Formula  Space group  System  Theory  Remark  Result
CaP2  P21/c  holes  r2SCAN + spin-orbit coupling  The undoped crystal's own electrons and holes change the coefficient by 10 μV/K or more up to 10¹⁸ per cm³ at 900 K, and the second set's often at heavier doping and lower temperature too. Those values hang on the gap, and on giving electrons and holes the same relaxation time. r2SCAN usually makes a gap too narrow. HSE06 gives these bands a gap of 1.52 eV  Seebeck coefficient at 600 K (doping 1e+18 per cm³) 569 μV/K; Seebeck coefficient at 600 K (doping 1e+19 per cm³) 372 μV/K; Seebeck coefficient at 600 K (doping 1e+20 per cm³) 186 μV/K; Seebeck coefficient at 600 K (doping 1e+21 per cm³) 68 μV/K
C9H8N2O2S  P21, no. 4  -  r2SCAN + spin-orbit coupling  -  valence spin splitting 1 meV; conduction spin splitting 0.00 meV
In3AuAl3Ge2 (indium gold aluminum germanide)  P-62m, no. 189  -  DFT-LDA  doubtful: it includes the strain energy of another functional's geometry  formation energy -0.05 eV per atom
MgHfN2 (magnesium hafnium nitride)  R-3m, no. 166  -  r2SCAN + spin-orbit coupling  -  undoped conductivity over relaxation time (a, 900 K) 0.00094 ×10¹⁸ per Ω m s; undoped conductivity over relaxation time (c, 900 K) 0.00086 ×10¹⁸ per Ω m s
Ag2Ga2Se3S  C2  S vacancy, in the growth that favours it most  r2SCAN with HSE06 band edges  -  formation energy with Fermi level in mid gap 1.38 eV
BaNpO4(OH)·H2O  P-1, no. 2  237Np Mössbauer spectrum  r²SCAN  -  mean isomer shift against NpAl2 -78 mm/s
K3CeY2Se6  C2/m  -  r2SCAN+rVV10  -  shear modulus 25.6 GPa; Young's modulus 63.4 GPa; Poisson ratio 0.24; density 4.28 g/cm³; hydrostatic bulk modulus 39.9 GPa; universal anisotropy index 0.62
MnInF3 (manganese indium fluoride)  P-1, no. 2  -  r2SCAN+U+rVV10 shifted to the HSE06 gap  -  refractive index at long wavelengths 2.03; electronic permittivity 4.14; refractive index at 589 nm 2.29; birefringence at long wavelengths 0.519; birefringence at 589 nm 0.941; onset of direct absorption at 1 per μm 2.66 eV
Sr-Mg-Ag compound SrMgAg  Pnma, no. 62  -  r²SCAN  -  quadrupole coupling size (Mg) 1.68 MHz; highest NQR line (Mg) 0.480 MHz; field gradient Vzz (Ag) 6.62 ×10²¹ V/m²; field gradient's asymmetry (Ag) 0.94
URhGa5  P4/mmm  (001) surface, ending in half a plane of Rh over 2 Ga  r²SCAN  -  moment within spheres of topmost atoms (U) 2.08 μB
Sr2Pt3Ge5  Ibam  -  r²SCAN  -  field gradient Vzz (Sr) -1.86 ×10²¹ V/m²; field gradient's asymmetry (Sr) 0.71; quadrupole coupling size (Sr) 13.7 MHz; highest NQR line (Sr) 2.19 MHz
beta-Ti3Au  -  -  DFT-LDA  -  formation energy -0.43 eV per atom
Ce4Sn3Si  Pm  -  r²SCAN  -  volume 29.5 Å³ per atom
Y2Cu3AuGe4  P-4m2  -  r²SCAN  -  interband ε2 (0.5 eV) 68; interband ε2 (0.75 eV) 38; interband ε2 (1 eV) 28; interband ε2 (1.25 eV) 21; interband ε2 (1.5 eV) 21; interband ε2 (2 eV) 20
RbLi6TaO6 (rubidium lithium tantalum oxide)  R-3m, no. 166  -  r²SCAN  -  mean Bader basin volume (Rb) 21.3 Å³; mean Bader basin volume (Li) 2.9 Å³; mean Bader basin volume (Ta) 9.1 Å³; mean Bader basin volume (O) 15.7 Å³
SbB3O6  C2  electrons  r2SCAN + spin-orbit coupling  -  Seebeck coefficient at 600 K (doping 1e+18 per cm³) -580 μV/K; Seebeck coefficient at 600 K (doping 1e+19 per cm³) -383 μV/K; Seebeck coefficient at 600 K (doping 1e+20 per cm³) -195 μV/K; Seebeck coefficient at 600 K (doping 1e+21 per cm³) -66 μV/K
La-Au-Ag-Ga compound LaAu2AgGa2  P-3m1, no. 164  -  MACE-MPA-0 (machine-learned potential)  -  lowest optical phonon at the zone centre (negative if imaginary) 47.25 cm⁻¹
Pd8BBi2  C2/m, no. 12  -  r²SCAN  -  interband ε2 (3 eV) 11; interband ε2 (5 eV) 7.4
Sc-Ni-Cu compound Sc2NiCu  P21/m, no. 11  (21-1) surface plane, without spin polarization  r²SCAN  -  surface energy 1.45 J/m²
Mg-Ni-Pt compound MgNiPt2  Cmmm, no. 65  -  r²SCAN  -  magnetic moment 0.28 μB per atom
Cs2PbAs2S6  P-3m1, no. 164  -  r2SCAN+rVV10  -  reflectance (450 nm) 18 %; reflectance (550 nm) 16 %; reflectance (633 nm) 23 %; reflectance (650 nm) 24 %
BaMg3(P2O7)2  P21/c, no. 14  -  r²SCAN  -  vibrational free energy (50 K) 93 meV/atom; vibrational free energy (100 K) 92 meV/atom; vibrational free energy (200 K) 85 meV/atom; vibrational free energy (298 K) 72 meV/atom; vibrational free energy (600 K) 2 meV/atom; vibrational free energy (1000 K) -143 meV/atom
Cd2OS  Cm, no. 8  -  r²SCAN  -  formation energy -0.95 eV per atom
Y4AsSe3  I4/mmm  La substituting for Y (next to 2 As and 4 Se), 1 in 16  SevenNet-0 (machine-learned potential)  -  substitution energy -0.18 eV
BaSi2O5  Pnma, no. 62  -  r²SCAN  -  highest phonon frequency 1175 cm-1; mean phonon frequency 474 cm-1; Debye temperature of the mean phonon frequency 909 K; widest phonon gap 169 cm-1; zero point energy 88.2 meV/atom; isochoric specific heat at 298 K 0.483 J/(g K)
Sr-Cu-Zn compound SrCu2Zn  R-3m, no. 166  -  r²SCAN  -  plasma frequency 6.10 eV; rms Fermi velocity 8.18 ×10⁵ m/s; resistivity times mean free path 11.8 ×10⁻¹⁶ Ω m²; lowest plasma frequency 3.40 eV; highest plasma frequency 7.07 eV; resistivity times mean free path along best axis 9.21 ×10⁻¹⁶ Ω m²
Pd3Bi2Sb (palladium bismuth antimonide)  Cmcm, no. 63  -  r²SCAN  -  quadrupole coupling size (Sb) 42.5 MHz; highest NQR line (Sb) 12.6 MHz
AlS (aluminum sulfide)  Imm2, no. 44  -  r²SCAN  -  hole mass (along c) 0.76 m_e; hole mass (along b) 0.85 m_e; hole mass (along a) 3.8 m_e
SrSc2Se4 (strontium scandium selenide)  Cmcm, no. 63  -  r2SCAN+rVV10  -  distance to the next valence band 0.00 eV
NaLaRuH6  F-43m  +2.25% shear strain between [001] and [110]  PBEsol+DMFT  -  largest lasting moment of a d shell in the paramagnet 0.000 μB; largest instantaneous moment of a d shell 1.287 μB
Hf-Co-Pt compound HfCoPt2  I4/mmm, no. 139  -  r²SCAN  -  volume 15.3 Å³ per atom
InSbSSe2  P3m1, no. 156  -  HSE06+D3(BJ)  -  electron effective mass 0.15 electron masses